Calculated properties

Sb on W's site in WSb2O6 (P-1) (site 2i at 0.27 0.77 -0.0) was studied in r2SCAN with HSE06 band edges (remark: further charges may be stable), where its unpaired electrons (charge 0) equals 1 and its unpaired electrons (charge -1) equals 0.00.

Within r2SCAN with HSE06 band edges, F on O's site in Ca3WO6 (R-3) (site 18f at 0.03 0.19 0.4) (remark: further charges may be stable) is found to have a unpaired electrons (charge +1) of 0.00 and a unpaired electrons (charge 0) of 1.

N on S's site in Sr3Te2S (I4/mmm) was studied in r2SCAN+rVV10 with HSE06 band edges, where its unpaired electrons (charge +3) equals 2, its unpaired electrons (charge +2) equals 1, its unpaired electrons (charge +1) equals 0.00, its unpaired electrons (charge 0) equals 1 and its unpaired electrons (charge -1) equals 0.00.

A selenium-on-zinc antisite (SeZn) in zinc beryllium selenide ZnBe2Se3 (Cc, #9) was studied in r2SCAN with HSE06 band edges, where its unpaired electrons (charge +2) equals 0.00, its unpaired electrons (charge +1) equals 1, its unpaired electrons (charge 0) equals 0.00, its unpaired electrons (charge -1) equals 1 and its unpaired electrons (charge -2) equals 0.00.

A sodium vacancy (VNa) in Na2Ge3P3 (C2/m, #12) (Wyckoff 4i, at 0.17 0 0.36 in direct coordinates) was studied in r2SCAN with HSE06 band edges (remark: further charges may be stable), where its unpaired electrons (charge 0) equals 1 and its unpaired electrons (charge -1) equals 0.00.

Within r2SCAN with HSE06 band edges, a titanium self-interstitial (Ti_{i}) in barium orthotitanate (Ba2TiO4) (P21/c, #14) is found to have a unpaired electrons (charge +4) of 0.00, a unpaired electrons (charge +3) of 1 and a unpaired electrons (charge +2) of 2.

A selenium vacancy (VSe) in ordered SrSe0.75S0.25 (P4/mmm, #123) (Wyckoff site 1c, atomic coordinates 0.5, 0.5, 0) was studied in r2SCAN+rVV10 with HSE06 band edges (remark: further charges may be stable), where its unpaired electrons (charge +2) equals 0.00, its unpaired electrons (charge +1) equals 1 and its unpaired electrons (charge 0) equals 0.00.

A tin-on-barium antisite (SnBa) in BaSnSi3O9 (P-6c2, #188) was studied in r2SCAN with HSE06 band edges (remark: further charges may be stable), where its unpaired electrons (charge 0) equals 0.00 and its unpaired electrons (charge -1) equals 1.

Within r2SCAN with HSE06 band edges, a magnesium-on-silver antisite (MgAg) in silver magnesium indium sulfide AgMg2InS4 (I-42m, #121) (remark: further charges may be stable) is found to have a unpaired electrons (charge +1) of 0.00 and a unpaired electrons (charge 0) of 1.

An oxygen vacancy (VO) in Sr4SbAsO (I4mm, #107) was studied in r2SCAN+rVV10 with HSE06 band edges (remark: further charges may be stable), where its unpaired electrons (charge +2) equals 0.00, its unpaired electrons (charge +1) equals 1 and its unpaired electrons (charge 0) equals 0.00.

A silver substitutional on mercury (AgHg) in mercury(II) hydroxide nitrate (Hg(NO3)(OH)) (P21/c, #14) was studied in r2SCAN+rVV10 with HSE06 band edges, where its unpaired electrons (charge +1) equals 0.00, its unpaired electrons (charge 0) equals 1 and its unpaired electrons (charge -1) equals 0.00.

A hafnium substitutional on scandium (HfSc) in gold scandium oxide Au3ScO6 (P-1, #2) was studied in r2SCAN with HSE06 band edges (remark: further charges may be stable), where its unpaired electrons (charge +1) equals 0.00 and its unpaired electrons (charge 0) equals 1.

Within r2SCAN with HSE06 band edges, a magnesium substitutional on aluminum (MgAl) in α-calcium pentafluoroaluminate (remark: further charges may be stable) is found to have a unpaired electrons (charge 0) of 1 and a unpaired electrons (charge -1) of 0.00.

Within r2SCAN with HSE06 band edges, a nitrogen substitutional on sulfur (NS) in silver magnesium tin sulfide Ag2MgSnS4 (I-4, #82) is found to have a unpaired electrons (charge 0) of 1 and a unpaired electrons (charge -1) of 0.00.

Within r2SCAN with HSE06 band edges, an oxygen vacancy (VO) in molybdenum(VI) oxide (MoO3) (Pna21, #33) (site at 0.25 0.77 0.54, multiplicity 4, Wyckoff letter a) (remark: further charges may be stable) is found to have a unpaired electrons (charge +2) of 0.00 and a unpaired electrons (charge +1) of 1.

Within r2SCAN with HSE06 band edges, a niobium substitutional on tin (NbSn) in BiSnSbO6 (P-31c, #163) is found to have a unpaired electrons (charge +1) of 0.00, a unpaired electrons (charge 0) of 1 and a unpaired electrons (charge -1) of 0.00.

A manganese substitutional on indium (MnIn) in InPS4 (I-4, #82) was studied in r2SCAN with HSE06 band edges, where its unpaired electrons (charge +1) equals 3, its unpaired electrons (charge 0) equals 4 and its unpaired electrons (charge -1) equals 5.

An oxygen vacancy (VO) in Y2MoO3(SeO3)3 (P-1, #2) (Wyckoff 2i, at 0.04 0.19 0.39 in direct coordinates) was studied in r2SCAN with HSE06 band edges (remark: further charges may be stable), where its unpaired electrons (charge +2) equals 0.00, its unpaired electrons (charge +1) equals 1 and its unpaired electrons (charge 0) equals 0.00.

Within r2SCAN with HSE06 band edges, Ge vacancy in Ge(SeO3)2 (P21/c) is found to have a unpaired electrons (charge +4) of 2, a unpaired electrons (charge +3) of 1, a unpaired electrons (charge +2) of 0.00, a unpaired electrons (charge +1) of 1, a unpaired electrons (charge 0) of 0.00 and a unpaired electrons (charge -2) of 0.00.

A silicon substitutional on nitrogen (SiN) in calcium thiocyanate (Ca(SCN)2) (C2/c, #15) was studied in r2SCAN with HSE06 band edges, where its unpaired electrons (charge +3) equals 0.00, its unpaired electrons (charge +2) equals 1, its unpaired electrons (charge +1) equals 0.00, its unpaired electrons (charge 0) equals 1 and its unpaired electrons (charge -1) equals 0.00.

A zinc vacancy (VZn) in magnesium zinc sulfide MgZn2S3 (Imm2, #44) was studied in r2SCAN with HSE06 band edges (remark: further charges may be stable), where its unpaired electrons (charge +2) equals 0.00, its unpaired electrons (charge 0) equals 0.00, its unpaired electrons (charge -1) equals 1 and its unpaired electrons (charge -2) equals 0.00.

Interstitial O in orthorhombic LaScO3 (Pnma) was studied in r2SCAN with HSE06 band edges, where its unpaired electrons (charge +1) equals 1, its unpaired electrons (charge 0) equals 0.00 and its unpaired electrons (charge -2) equals 0.00.

Within r2SCAN with HSE06 band edges, a barium-on-magnesium antisite (BaMg) in barium magnesium disilicate (Ba2MgSi2O7) (C2/c, #15) is found to have a unpaired electrons (charge +1) of 1 and a unpaired electrons (charge 0) of 0.00.

A cobalt substitutional on magnesium (CoMg) in α-magnesium bismuthide (P-3m1, #164) (2d (1/3, 2/3, z) with z = 0.37) was studied in r2SCAN+rVV10 with HSE06 band edges, where its unpaired electrons (charge 0) equals 3 and its unpaired electrons (charge -1) equals 2.